Simulation summary

## rock-salt GaTe [Fm-3m]
rMS-RPBEl results
conventional cell volume (8 atoms): 200.8 Å³
volume per atom: 25.10 Å³